Calculated properties

Compound; Functional; Result
Sr2In2O5(100) [Ima2]/SiGe(110) [F-43m]; r2SCAN+rVV10; d_min (film–substrate) 1.63 Å
Pm-3m LaB6(111) on Fm-3m PbSe(100); r2SCAN+rVV10; d_min (film–substrate) 2.72 Å
TiAlN2(001) [P4/mmm] [rock salt (100)]/CuBS2(101) [I-42d]; r2SCAN+rVV10; "d_min (film–substrate) 1.99 Å; interface dipole potential -2.43 eV"
Im-3m Fe(100) on P4/nmm PrOI(001); r2SCAN+rVV10; "d_min (film–substrate) 3.48 Å; interface dipole potential 0.37 eV"
C2/m TiO(001) on P42/mnm SnO2(100); r2SCAN+rVV10; "d_min (film–substrate) 1.83 Å; interface dipole potential -2.89 eV"
Ga(001) [Cmce]/WO3(001) [P4/nmm]; r2SCAN+rVV10; "d_min (film–substrate) 1.94 Å; interface dipole potential -1.91 eV"
Co2B(110) [I4/mcm]/ZrO2(11-1) [P2_1/c]; r2SCAN+rVV10; "d_min (film–substrate) 1.89 Å; interface dipole potential 0.62 eV"
Pm-3n V3Sb(100) on P21 HfZrO4(001) [ferroelectric hafnia (100)]; r2SCAN+rVV10; "d_min (film–substrate) 1.91 Å; interface dipole potential -0.89 eV"
PrMg(110) [Pm-3m]/Ca3GeO(121) [Imma]; r2SCAN+rVV10; "d_min (film–substrate) 3.04 Å; interface dipole potential 1.64 eV"
TiRu(100) [Pm-3m]/CdTe(100) [F-43m]; r2SCAN+rVV10; "d_min (film–substrate) 2.66 Å; interface dipole potential -0.51 eV"
NbAs2(001) [C2/m]/CaO2H2(0001) [P-3m1], lattice match 2; r2SCAN+rVV10; "d_min (film–substrate) 2.22 Å; interface dipole potential 2.91 eV"
R-3c Ga2O3(01-12) on P-43m Cu3NbS4(110); r2SCAN+rVV10; d_min (film–substrate) 1.91 Å
Cmcm HfTe5(010) on P63/mmc YSF(0001); r2SCAN+rVV10; "d_min (film–substrate) 2.88 Å; interface dipole potential -1.06 eV"
TiN(100) [Fm-3m]/CaF2(110) [Fm-3m]; r2SCAN+rVV10; "d_min (film–substrate) 2.12 Å; interface dipole potential 1.36 eV"
I-42m Cu2ZnGeSe4(001) on Fd-3m C(100); r2SCAN+rVV10; d_min (film–substrate) 2.03 Å
Pt2Si3(0001) [P6_3/mmc]/MoSe2(0001) [P6_3/mmc]; r2SCAN+rVV10; "d_min (film–substrate) 2.75 Å; interface dipole potential 0.31 eV"